First-principles data

crystal & symmetry & theory & result \\
\hline
tetragonal IrCuZnGa & I$\bar{4}$m2 & r2SCAN meta-GGA & nearest neighbours (Cu–Zn) 2.64 Å; nearest neighbours (Ir–Ga) 2.64 Å; nearest neighbours (Ir–Zn) 2.64 Å \\
RhAg2Ga8 & C2/m & r2SCAN meta-GGA & nearest neighbours (Rh–Ga) 2.47 Å; nearest neighbours (Ga–Ga) 2.53 Å; nearest neighbours (Ag–Ga) 2.62 Å \\
triclinic NaCrHf$_{2}$F$_{11}$ & P$\bar{1}$ & r2SCAN+U & nearest neighbours (Hf–F) 1.94 Å; nearest neighbours (Cr–F) 1.98 Å; nearest neighbours (Na–F) 2.20 Å \\
tetragonal La$_{2}$Sn$_{3}$ & P4/mbm & r2SCAN meta-GGA & nearest neighbours (Sn–Sn) 2.87 Å; nearest neighbours (La–Sn) 3.25 Å \\
tetragonal BiMn$_{2}$PaO$_{8}$ & I$\bar{4}$m2 & r2SCAN+U & nearest neighbours (Mn–O) 1.77 Å; nearest neighbours (Pa–O) 2.27 Å; nearest neighbours (Bi–O) 2.34 Å \\
Dy6IrO12 & R-3 & r2SCAN meta-GGA & nearest neighbours (Ir–O) 1.95 Å; nearest neighbours (Dy–O) 2.19 Å \\
monoclinic NaLiPuS$_{3}$ & P2$_{1}$/m & r2SCAN meta-GGA & nearest neighbours (Li–S) 2.56 Å; nearest neighbours (Pu–S) 2.57 Å; nearest neighbours (Na–S) 2.81 Å \\
C20H16N4O16Yb2 & P-1 & r2SCAN+rVV10 & nearest neighbours (Yb–O) 2.25 Å \\
tetragonal Ca$_{2}$Pd$_{5}$InGe$_{2}$ & P4/mbm & r2SCAN meta-GGA & nearest neighbours (Pd–Ge) 2.53 Å; nearest neighbours (Pd–In) 2.84 Å; nearest neighbours (Ca–Ge) 2.88 Å \\
cubic NiZnP & F$\bar{4}$3m & r2SCAN meta-GGA & nearest neighbours (Ni–P) 2.36 Å; nearest neighbours (Ni–Zn) 2.36 Å \\
tetragonal Ca$_{2}$YIn & P4mm & r2SCAN meta-GGA & nearest neighbours (Y–In) 3.23 Å; nearest neighbours (Ca–In) 3.33 Å; nearest neighbours (Ca–Ca) 3.73 Å \\
orthorhombic Ti$_{2}$PtCu$_{3}$ & Fddd & r2SCAN meta-GGA & nearest neighbours (Cu–Cu) 2.56 Å; nearest neighbours (Ti–Cu) 2.59 Å; nearest neighbours (Ti–Pt) 2.59 Å \\
orthorhombic Y$_{4}$AlSn$_{3}$ & Pmm2 & r2SCAN meta-GGA & nearest neighbours (Al–Sn) 2.80 Å; nearest neighbours (Sn–Sn) 2.97 Å; nearest neighbours (Y–Sn) 3.09 Å; nearest neighbours (Y–Al) 3.12 Å \\
tetragonal Ir$_{2}$AuGa$_{2}$ & P4/mbm & r2SCAN meta-GGA & nearest neighbours (Ir–Ga) 2.53 Å; nearest neighbours (Ir–Au) 2.78 Å \\
orthorhombic Ta$_{2}$Ni & Fmmm & r2SCAN meta-GGA & nearest neighbours (Ta–Ni) 2.61 Å \\
rhombohedral Sc$_{4}$Pd$_{3}$ & R$\bar{3}$m & r2SCAN meta-GGA & nearest neighbours (Sc–Pd) 2.79 Å \\
rhombohedral HfTiZnC & R3m & r2SCAN meta-GGA & nearest neighbours (Ti–C) 2.13 Å; nearest neighbours (Hf–C) 2.25 Å; nearest neighbours (Ti–Zn) 2.83 Å \\
triclinic K$_{3}$InO$_{3}$ & P$\bar{1}$ & r2SCAN meta-GGA & nearest neighbours (In–O) 2.03 Å; nearest neighbours (K–O) 2.62 Å \\
cubic Zr$_{4}$Co$_{7}$Ga$_{6}$ & Im$\bar{3}$m & r2SCAN meta-GGA & nearest neighbours (Co–Ga) 2.48 Å; nearest neighbours (Zr–Co) 2.80 Å \\
tetragonal Li$_{3}$Hg$_{2}$Tl & P4/mmm & r2SCAN meta-GGA & nearest neighbours (Li–Hg) 2.85 Å; nearest neighbours (Li–Tl) 2.99 Å \\
ZnIn5Te8 & C2 & r2SCAN+rVV10 & nearest neighbours (Zn–Te) 2.66 Å; nearest neighbours (In–Te) 2.81 Å \\
cubic MgFeRh$_{2}$ & Fm$\bar{3}$m & r2SCAN meta-GGA & nearest neighbours (Fe–Rh) 2.62 Å; nearest neighbours (Mg–Rh) 2.62 Å \\
rhombohedral Ba$_{4}$CoRe$_{2}$O$_{12}$ & R$\bar{3}$m & r2SCAN+U & nearest neighbours (Re–O) 1.83 Å; nearest neighbours (Co–O) 2.13 Å; nearest neighbours (Ba–O) 2.82 Å \\
tetragonal Mg$_{2}$Zn$_{3}$SeS$_{4}$ & I$\bar{4}$m2 & r2SCAN meta-GGA & nearest neighbours (Zn–S) 2.35 Å; nearest neighbours (Mg–S) 2.44 Å; nearest neighbours (Mg–Se) 2.53 Å \\